Simulation summary

Formula	Space group	Case	Theory	Remark	Reflectivity R(λ = 589 nm) [%]	Index of refraction n for 589 nm light	Imaginary refractive index (589 nm)	Index of refraction n for 193 nm light	Imaginary refractive index (193 nm)
rhombohedral InB₄P₃As₂	R3m	-	vdW-DF2	-	22.18	2.368	0.910	2.249	2.585
monoclinic ordered Sc₀.₂₅Ga₀.₂₅In₀.₂₅Al₀.₂₅N	Pm	1 + 1 superlattice	r2SCAN	-	19.18	2.559	0.006	2.300	1.651
tetragonal lead iron tantalate	P4/mmm	-	r2SCAN	not the ground state	22.76	2.824	0.045	2.064	1.933
trigonal ordered In₀.₇₅Al₀.₂₅P₀.₅Sb₀.₅	P3m1	+1% biaxial strain in the (10-10) plane, other dimensions held	r2SCAN	-	36.37	3.971	0.504	1.107	2.332
Co2Pt	Cm	-	r2SCAN	-	69.51	3.196	4.932	1.084	1.750